Simulation summary

## Cu3Au-type NiPt$_{3}$
PBEsol+DMFT results
electronic heat capacity coefficient γ: 27.584 mJ/(mol K²)

## IrAl$_{2}$Si$_{2}$ (C2/m)
r2SCAN, harmonic results
ratio of the lowest phonon gap's upper edge to its lower (1 if there is no gap) by r2SCAN: 1
zero-point energy by r2SCAN: 45.5 meV per atom
vibrational entropy at 298 K by r2SCAN: 127.0 J/(mol K)

## Co$_{3}$CSn (R$\bar{3}$m)
PBEsol+DMFT results
electronic heat capacity coefficient γ: 34.395 mJ/(mol K²)

## TaNbC$_{2}$ (Pmmn)
PET-OMAD-S (machine-learned potential) results
lowest optical phonon at the zone centre (negative if imaginary): 85.17 cm⁻¹
mean linear thermal expansion coefficient at 300 K: 6.341 10⁻⁶/K
mean Grüneisen parameter at 300 K: 1.964
heat capacity at constant pressure at 300 K: 75.32 J/(mol K)
entropy at 298.15 K: 87.44 J/(mol K)

## TiPt$_{4}$ (I4/m)
PBEsol+DMFT results
electronic heat capacity coefficient γ: 14.800 mJ/(mol K²)

## Ti$_{2}$Ni$_{3}$Al (P4/mmm)
r2SCAN results
energy above hull: 101 meV/atom
cohesive energy: 4.94 eV/atom
states at Fermi level: 0.90 per eV per atom
unenhanced Sommerfeld coefficient: 12.72 mJ/(mol K²)
density: 6.43 g/cm³

## HfV$_{2}$C$_{2}$ (Immm)
PBEsol+DMFT results
electronic heat capacity coefficient γ: 4.300 mJ/(mol K²)

## La4Pt2O (I4/mmm)
r2SCAN results
energy above hull: 70 meV/atom
cohesive energy: 5.85 eV/atom
states at Fermi level: 0.69 per eV per atom
unenhanced Sommerfeld coefficient: 11.34 mJ/(mol K²)
density: 8.82 g/cm³
formation energy with spin-orbit coupling: -1.563 eV/atom

## U$_{3}$Fe$_{2}$C$_{5}$ (I4/mmm)
r2SCAN results
energy above hull: 43 meV/atom
cohesive energy: 6.54 eV/atom
states at Fermi level: 0.90 per eV per atom
unenhanced Sommerfeld coefficient: 21.2 mJ/(mol K²)
density: 11.82 g/cm³
formation energy with spin-orbit coupling: -0.215 eV/atom

## NiIn:Cu,Zn (4 Cu_Ni per 12 Ni sites, 5 Zn_In per 12 In sites)
r2SCAN results
remark: it fails the test of stability
volume change on forming from the elements: -0.331 %
heat of formation: -0.140 eV/atom
energy above competing phases: 0.054 eV/atom

## La$_{5}$Sn$_{3}$O (I4/mcm)
r2SCAN results
energy above hull: 0.0 meV/atom
cohesive energy: 5.02 eV/atom
states at Fermi level: 0.47 per eV per atom
unenhanced Sommerfeld coefficient: 9.90 mJ/(mol K²)
density: 6.38 g/cm³
formation energy with spin-orbit coupling: -1.437 eV/atom

## LaZn$_{2}$Sn$_{2}$ (I4/mmm)
r2SCAN results
energy above hull: 102 meV/atom
cohesive energy: 3.07 eV/atom
states at Fermi level: 0.45 per eV per atom
unenhanced Sommerfeld coefficient: 5.35 mJ/(mol K²)
density: 7.05 g/cm³
formation energy with spin-orbit coupling: -0.390 eV/atom

## LiAgCu4Ga2S8 (Amm2), +1% biaxial strain in the (010) plane
PBEsol+DMFT results
electronic heat capacity coefficient γ: 22.94 mJ/(mol K²)

## melt-quenched amorphous Se$_{66}$Si$_{34}$
r2SCAN+rVV10 results
remark: a learned potential made the glass
vibrational entropy at 300 K: 4.13 k_B per atom
zero-point energy: 40.1 meV/atom

## a-Mo$_{6}$Ni$_{22}$Zr$_{72}$
r2SCAN results
remark: a learned potential made the glass
states at Fermi level: 1 per eV per atom
bare Sommerfeld coefficient: 2.9 ×10⁻⁴ k_B/K per atom

## melt-quenched amorphous Sb$_{23}$Se$_{77}$
r2SCAN+rVV10 results
remark: a learned potential made the glass
vibrational entropy at 300 K: 5.40 k_B per atom
zero-point energy: 22.5 meV/atom

## Y$_{3}$ZnPO$_{3}$F$_{2}$ (R$\bar{3}$m)
r2SCAN, harmonic, at constant volume results
harmonic heat capacity at 298 K by r2SCAN: 211 J/(mol K)

## chalcopyrite CuInS$_{2}$
PBEsol results
mean linear thermal expansion coefficient at 300 K: 6.705 10⁻⁶/K
mean Grüneisen parameter at 300 K: 0.838
heat capacity at constant pressure at 300 K: 91.88 J/(mol K)
entropy at 298.15 K: 132.52 J/(mol K)

## NiPd$_{3}$Te$_{8}$ (C2/m)
r2SCAN+rVV10 results
energy above hull: 4 meV/atom
cohesive energy: 3.51 eV/atom
states at Fermi level: 0.48 per eV per atom
unenhanced Sommerfeld coefficient: 13.6 mJ/(mol K²)
density: 8.06 g/cm³
formation energy with spin-orbit coupling: -0.314 eV/atom

## Ca$_{3}$RuO$_{6}$ (P2$_{1}$/c)
r2SCAN results
energy above hull: 8 meV/atom
cohesive energy: 5.37 eV/atom
states at Fermi level: 0.38 per eV per atom
unenhanced Sommerfeld coefficient: 8.9 mJ/(mol K²)
density: 4.17 g/cm³

## HfRuSb (F$\bar{4}$3m)
r2SCAN results
energy above hull: 58 meV/atom
cohesive energy: 5.67 eV/atom
states at Fermi level: 1.12 per eV per atom
unenhanced Sommerfeld coefficient: 7.95 mJ/(mol K²)
density: 10.75 g/cm³
formation energy with spin-orbit coupling: -0.600 eV/atom

## FeNi$_{4}$Ir (Cmmm)
r2SCAN results
energy above hull: 27 meV/atom
cohesive energy: 5.13 eV/atom
states at Fermi level: 0.57 per eV per atom
unenhanced Sommerfeld coefficient: 8.04 mJ/(mol K²)
density: 11.61 g/cm³
formation energy with spin-orbit coupling: -0.067 eV/atom

## Y$_{5}$Al$_{2}$Ge (I4/mcm)
r2SCAN results
energy above hull: 48 meV/atom
cohesive energy: 4.47 eV/atom
states at Fermi level: 0.67 per eV per atom
unenhanced Sommerfeld coefficient: 12.72 mJ/(mol K²)
density: 4.54 g/cm³

## ScO2 (C2/m)
r2SCAN results
isochoric heat capacity (50 K): 2.4 J/(mol K)
isochoric heat capacity (100 K): 14.7 J/(mol K)
isochoric heat capacity (200 K): 41.1 J/(mol K)
isochoric heat capacity (298 K): 54.9 J/(mol K)
isochoric heat capacity (600 K): 68.4 J/(mol K)
isochoric heat capacity (1000 K): 72.3 J/(mol K)